Calculated properties

Task: estimate the HSE06+D3 result for hafnium monosilicide (F-43m).
Answer: electronic contribution to the dielectric constant 17.58, lowest zone-center optical phonon frequency 318 cm⁻¹ and max. Gamma-point phonon frequency (incl. LO/TO splitting) 370 cm⁻¹

Q: What does HSE06 hybrid DFT give for GeOSe (Cc)?
A: The calculated lowest direct bandgap is 3.44 eV and the calculated Eg^SOC is 2.80 eV.

Q: What does r2SCAN meta-GGA give for Zn3Au2Y2 (C2/m)?
A: The second-order elastic constant C44 is 50.9 GPa, the second-order elastic constant C55 is 23.7 GPa, the second-order elastic constant C66 is 41.0 GPa, the second-order elastic constant C15 is 4.9 GPa, the second-order elastic constant C25 is -8.3 GPa and the second-order elastic constant C35 is -5.9 GPa.

Task: estimate the r2SCAN meta-GGA result for Bi4Ti3Ca (Fmmm).
Answer: V/N 24.4 Å³/atom

Task: estimate the DFT-LDA result for Bi3PTe6 (R3m).
Answer: calculated direct band gap 0.198 eV

Q: What does r2SCAN meta-GGA give for manganese on the iron site (MnFe) in AlFeRu2 (R-3m) (1 in 8)?
A: The density of states N(E) averaged over approximately EF ± 0.4 eV is 0.544 states/eV per atom, the spin polarization near EF is -1.62 %, the total spin moment per cell is 0.924 μB and the maximum site-projected spin moment is 3.107 μB.

Task: estimate the r2SCAN meta-GGA result for a-Ni62N23Mo15 (remark: a learned potential made the glass; not converged).
Answer: thermopower S at T = 300 K 4.2 μV/K

Q: What does HISS give for molybdenum on the zinc site (MoZn) in 2H-zinc monosulfide (1 in 18) (remark: doubtful)?
A: The calculated largest Eg near the Fermi energy is 2.159 eV.
Experiment gives undoped ZnS (2H, P63mc) a band gap of 3.91 eV (2 K, gap at Gamma).

Q: What does r2SCAN meta-GGA give for Ni2HfMg (Fm-3m)?
A: The enthalpy of formation is -0.33 eV/atom.

Task: estimate the r2SCAN meta-GGA result for FeTaZr (Imma).
Answer: magnitude of CQ(Ta) 702 MHz, highest nuclear quadrupole resonance frequency of tantalum 150 MHz, principal EFG component Vzz at the Fe site -1.92 ×10²¹ V/m² and ηQ(Fe) 0.17

Q: What does HSE06 hybrid DFT give for nickel(II) selenate (Pmn21)?
A: The calculated band-gap energy is 4.69 eV.

Q: What does r2SCAN with spin–orbit coupling give for electrons in Dy3AlC (Pm-3m) (remark: The undoped crystal's own electrons and holes change the coefficient by 10 μV/K or more up to 10²⁰ per cm³ at 300 K, up to 10²⁰ at 600 K and up to 10²¹ at 900 K, and the second set's often at heavier doping and lower temperature too. Those values hang on the overlap, and on giving electrons and holes the same relaxation time. r2SCAN can close a real gap. In the DFT code and without spin-orbit coupling, HSE06 gives these bands no gap)?
A: The Seebeck coefficient at 600 K and a carrier concentration of 1e+18 cm⁻³ is -21 μV/K, the Seebeck coefficient at 600 K and a carrier concentration of 1e+19 cm⁻³ is -23 μV/K, the Seebeck coefficient at 600 K and a carrier concentration of 1e+20 cm⁻³ is -43 μV/K and the Seebeck coefficient at 600 K and a carrier concentration of 1e+21 cm⁻³ is -74 μV/K.

Q: What does DFT (PBEsol) give for AgCu2RbTeSe (Cm)?
A: The CBM effective mass is 0.39 m_0.

Task: estimate the r2SCAN+rVV10 with HSE06 band edges result for oxygen on the tellurium site (OTe) in Ga2InTe3 (C2/m) (site 4i at 0.47 0 0.68) (remark: further charges may be stable).
Answer: photoluminescence linewidth at 300 K for recombination of a valence-band hole with the defect in charge state -2 0.29 eV

Q: What does r2SCAN meta-GGA give for Al2CoV (P4/mmm)?
A: The V/N is 12.7 Å³/atom.

Q: What does r2SCAN+rVV10 give for hexagonal Zn(0001) on hexagonal Si3N4(0001) (remark: this method failed a lab check: work of separation)?
A: The work per unit area to separate the interface into two free surfaces is 1.54 J/m².